[r2SCAN with HSE06 band edges] Sr2(NO3)(OH)3 [P-62m], F on O's site, site 3f at 0.81 0 0, in equilibrium with the phases into which the crystal would decompose: formation energy with Fermi level at valence band top (charge +1) = 1.88 eV, formation energy with Fermi level at valence band top (charge 0) = 2.15 eV, formation energy with Fermi level at valence band top (charge -1) = 4.98 eV
[r2SCAN+rVV10] aurivilliusite (Hg2OI): vibrational free energy (50 K) = 26 meV/atom, vibrational free energy (100 K) = 16 meV/atom, vibrational free energy (200 K) = -16 meV/atom, vibrational free energy (298 K) = -58 meV/atom, vibrational free energy (600 K) = -231 meV/atom, vibrational free energy (1000 K) = -519 meV/atom
[r²SCAN] Mg6Sn2Si [#71]: elastic constant (C11) = 103 GPa, elastic constant (C12) = 25.9 GPa, elastic constant (C13) = 18.4 GPa, elastic constant (C22) = 98.9 GPa, elastic constant (C23) = 25.1 GPa, elastic constant (C33) = 105 GPa
[r2SCAN+U shifted to the HSE06 gap] CeCoO3 [#63]: calculated onset above band gap = 0.05 eV, onset of direct absorption at 10 per μm = 2.55 eV, direct absorption at 589 nm = 0.00 per μm, efficiency of an ideal solar cell 0.5 μm thick by direct absorption = 17.2 %
[r²SCAN] YbPdGa [#62]: unscreened plasma energy of free electrons = 3.55 eV, least unscreened plasma energy over polarisations = 2.49 eV, lowest plasmon = 13.45 eV, plasmonic quality −ε1/ε2 at 633 nm = 0.45, sunlight absorbed by an opaque piece = 34 %, daylight through a 10 nm film = 30 %
[r2SCAN with HSE06 band edges] YCuSe2 [C2/m], N on Se's site, site 4i at 0.38 0 0.71, in the growth that favours it most: formation energy with Fermi level at valence band top (charge 0) = 3.03 eV, formation energy with Fermi level at valence band top (charge -1) = 3.07 eV
[r²SCAN] (100)-oriented η-carbide Nb3Cr3C surface, terminated by a half-occupied layer of Cr2C2, with 2 Cr beneath: surface energy = 3.42 J/m²
[r2SCAN with HSE06 band edges] Bi2MgO5 [#61], substitutional F impurity at the O site, Wyckoff position 8c at (0.32, 0.17, 0.27), chemical potentials set by the host's decomposition phases (remark: further charges may be stable): formation energy with Fermi level at valence band top (charge +1) = -0.60 eV, formation energy with Fermi level at valence band top (charge 0) = 1.05 eV